Task: estimate the r2SCAN + SOC result for CoHfBC (P4/nmm, No. 129).
Answer: m_orb(Co) for M ∥ c 0.008 μ_B and orbital moment of Co for a-axis magnetisation 0.012 μ_B

Task: estimate the DFT-PBEsol result for Al2BN2P (Imm2, No. 44) (remark: doubtful).
Answer: static dielectric constant ε0 11.0

Q: What does DFT (r2SCAN) give for Au3Al2 (Pnma)?
A: The N(EF) is 0.21 per eV per atom.

Q: What does hybrid DFT (HSE06) give for CdCeCsSe3 (Cmcm, No. 63)?
A: The calculated lowest direct bandgap is 3.11 eV.
Experimentally, CdCeCsSe3 (Cmcm) has a band gap of 2.4 eV (orthorhombic).